{"formula": "Sr2Cu2NpSe5", "sg": "C2/m", "xc": "r2SCAN+rVV10", "net magnetic moment [μB per atom]": 0.0}
{"formula": "FePd5", "sg": "Cmmm", "xc": "r²SCAN", "rms displacement along one axis at 298 K (Fe) [Å]": 0.083, "rms displacement along one axis at 298 K (Pd) [Å]": 0.074}
{"formula": "Ga2AsP(112) (P-4m2) [zincblende (110)] on a CuInSe2(110) (I-42d) substrate, lattice match 2", "xc": "r2SCAN+rVV10", "remark": "not checked against measurements", "valence offset (film less substrate) [eV]": -0.35, "conduction offset (film less substrate) [eV]": 1.03}
{"formula": "Y4Ni3Al", "sg": "Pmm2", "xc": "r²SCAN", "interband ε2 (3 eV)": 9.6, "interband ε2 (5 eV)": 4.9}
{"formula": "CaTa2O6", "sg": "Pnma", "case": "calcium 2p3/2 core state", "xc": "HSE", "binding energy from the valence band top [eV]": 342.58}
{"formula": "BeCd2Te3", "sg": "P3m1", "xc": "r²SCAN", "formation energy [eV per atom]": -0.5}
{"formula": "9R-BaRuO3", "case": "O vacancy diffusion, path: the easiest that leads in all three directions", "xc": "r2SCAN on a learned potential's paths", "migration barrier in all three directions [eV]": 1.58}
{"formula": "(C4H8O2S2)(C4H6O4)", "sg": "P-1", "xc": "r2SCAN+rVV10 shifted to the HSE06 gap", "refractive index at 589 nm (at 46° from a)": 1.60, "refractive index at 589 nm (at 19° from b)": 1.69, "refractive index at 589 nm (nearly perpendicular to the ab plane)": 1.76}
{"formula": "Ba3Sr2Al5Sn", "sg": "P-6m2", "xc": "r²SCAN", "electrons per atom (filled shells, Sn 5p)": 4.2, "band centre from the Fermi level (filled shells, Sn 5p) [eV]": -0.99}
{"formula": "Cu2InBSe4", "sg": "I-4", "case": "Mg_In defect", "xc": "r2SCAN with HSE06 band edges", "transition level above valence band (0/-1) [eV]": 0.09, "transition level below conduction band (0/-1) [eV]": 1.63}
{"formula": "CaHgCl2", "sg": "R-3m", "xc": "r2SCAN+rVV10", "electron density of states mass [m_e]": 1.5, "effective density of conduction states at 300 K [per cm³]": 4.7e+19, "distance to the next conduction band [eV]": 0.23, "hole mass [m_e]": 1.4, "hole density of states mass [m_e]": 4.4, "effective density of valence states at 300 K [per cm³]": 2.3e+20}
{"formula": "Ba4Bi3SbO12", "sg": "C2/m", "xc": "r²SCAN", "energy above hull [meV/atom]": 2, "cohesive energy [eV/atom]": 4.69, "density [g/cm³]": 7.66, "formation energy with spin-orbit coupling [eV/atom]": -2.036}
{"formula": "ZrMnAu4", "sg": "P4/mmm", "xc": "r²SCAN", "elastic constant (C11) [GPa]": 161, "elastic constant (C12) [GPa]": 138, "elastic constant (C13) [GPa]": 120, "elastic constant (C33) [GPa]": 218, "elastic constant (C44) [GPa]": 49.9, "elastic constant (C66) [GPa]": 92.7}
{"formula": "Cu2In2Se3S", "sg": "C2", "xc": "r²SCAN", "energy above hull [meV/atom]": 2, "cohesive energy [eV/atom]": 3.47, "density [g/cm³]": 5.49}
{"formula": "Rb3VO(CO3)(O2)2", "sg": "Cm", "xc": "r²SCAN", "elastic constant (C44) [GPa]": 16.0, "elastic constant (C55) [GPa]": 14.6, "elastic constant (C66) [GPa]": 6.7, "elastic constant (C15) [GPa]": 1.3, "elastic constant (C25) [GPa]": 0.3, "elastic constant (C35) [GPa]": 0.0}
{"formula": "(10-11) IrPt2Sn4 surface", "sg": "R-3m", "case": "10.9 Å film", "xc": "r²SCAN", "surface energy [J/m²]": 0.9}
{"formula": "double perovskite Ba2MgMoO6", "case": "H_i defect", "xc": "r2SCAN with HSE06 band edges", "remark": "further charges may be stable", "emission width at 300 K (hole capture at charge 0) [eV]": 0.63}
{"formula": "Ag2S3", "sg": "Fdd2", "xc": "r2SCAN+SOC", "remark": "The undoped crystal's own electrons and holes change the coefficient by 10 μV/K or more up to 10¹⁸ per cm³ at 900 K, and the second set's often at heavier doping and lower temperature too. Those values hang on the gap, and on giving electrons and holes the same relaxation time. r2SCAN usually makes a gap too narrow. HSE06 gives these bands a gap of 1.71 eV", "undoped conductivity over relaxation time (a, 600 K) [×10¹⁸ per Ω m s]": 0.00056, "undoped conductivity over relaxation time (a, 900 K) [×10¹⁸ per Ω m s]": 0.026, "undoped conductivity over relaxation time (b, 600 K) [×10¹⁸ per Ω m s]": 0.00028, "undoped conductivity over relaxation time (b, 900 K) [×10¹⁸ per Ω m s]": 0.013, "undoped conductivity over relaxation time (c, 600 K) [×10¹⁸ per Ω m s]": 0.00020, "undoped conductivity over relaxation time (c, 900 K) [×10¹⁸ per Ω m s]": 0.011}
{"formula": "CaAlTaO5", "sg": "C2/c", "case": "Al vacancy", "xc": "r2SCAN with HSE06 band edges", "zero phonon line (electron capture at charge -2) [eV]": 3.58, "relaxation energy (electron capture at charge -2) [eV]": 1.62, "mean phonon energy (electron capture at charge -2) [meV]": 57, "lower bound on the Huang Rhys factor (electron capture at charge -2)": 28.6, "classical barrier to nonradiative capture (electron capture at charge -2) [eV]": 0.59, "emission peak if radiative (electron capture at charge -2) [eV]": 1.96}
{"formula": "SiC", "sg": "P63", "xc": "r²SCAN", "net magnetic moment [μB per atom]": 0.0}
{"formula": "beta-Si3N4", "sg": "P63/m", "case": "(P_Si–V_Si) defect complex", "xc": "HSE", "remark": "the host may rearrange around P_Si–v_Si(0); P_Si–v_Si can rearrange into a lower defect; v_Si can rearrange into a lower defect", "binding energy (positive if they attract) (between neutral defects) [eV]": 5.08}
{"formula": "Sr2ZnRuO6", "sg": "I4/m", "xc": "r²SCAN", "volume [Å³ per atom]": 12}
{"formula": "C4H20MnN4O18V6", "sg": "P-1", "xc": "r2SCAN+U+rVV10", "bulk over shear modulus": 1.82, "longitudinal sound speed [km/s]": 4.92, "transverse sound speed [km/s]": 2.77, "mean sound speed [km/s]": 3.08, "Debye temperature [K]": 431, "minimum lattice thermal conductivity [W/(m K)]": 1.3}
{"formula": "Mn3In2F8", "sg": "C2/m", "xc": "r2SCAN+U+rVV10", "electrons per atom (filled shells, Mn 3d)": 5.1, "band centre from the valence band top (filled shells, Mn 3d) [eV]": -2.32, "electrons per atom (filled shells, In 5s)": 1.8, "band centre from the valence band top (filled shells, In 5s) [eV]": -1.50, "electrons per atom (filled shells, In 5p)": 0.5, "band centre from the valence band top (filled shells, In 5p) [eV]": -3.30}
{"formula": "NpTe2Br2", "sg": "C2/m", "case": "237Np Mössbauer spectrum", "xc": "r2SCAN+rVV10", "isomer shift against NpAl2 (Np) [mm/s]": 19}
{"formula": "NH4CsF2", "sg": "Pnma", "case": "S_N defect", "xc": "HSE", "transition level above valence band (+1/-1) [eV]": 5.02, "transition level below conduction band (+1/-1) [eV]": 2.70}
{"formula": "(SF3)(BF4)", "sg": "Pnma", "case": "element: S, hole: whole", "xc": "r2SCAN, with a whole hole", "first inflection of the S K edge with a whole hole [eV]": 2477.9, "first peak of the S K edge with a whole hole [eV]": 2478.3, "cross-section at the first peak of the S K edge with a whole hole [Mb]": 1.358, "tallest peak of the S K edge with a whole hole [eV]": 2478.3}
{"formula": "K3MnRe2O9", "sg": "P-3m1", "xc": "r2SCAN+U", "sizes of spin moments (with spin-orbit coupling, Mn) [μB]": 4.16, "sizes of spin moments (with spin-orbit coupling, Re) [μB]": 0.13, "net spin moment (with spin-orbit coupling) [μB per formula unit]": 4.11}
{"formula": "NaCaBiCl6", "sg": "P-31c", "xc": "r2SCAN+rVV10", "volume [Å³ per atom]": 28}
{"formula": "Cd0.114Mg0.886Se", "sg": "F-43m", "case": "statistically disordered mixed crystal", "xc": "r2SCAN+rVV10", "mixing energy [meV/atom]": 0.6, "interaction parameter [eV per shared site]": 0.012, "density [g/cm³]": 3.58, "volume above Vegard's law [%]": 0.0}
{"formula": "Ag3RhF6", "sg": "C2/m", "xc": "r²SCAN", "field gradient Vzz (Rh) [×10²¹ V/m²]": -2.04, "field gradient's asymmetry (Rh)": 0.74}
{"formula": "V2Ir3Zn", "sg": "P4/mmm", "case": "(101) surface, 10.7 Å film", "xc": "r²SCAN", "surface energy [J/m²]": 2.6}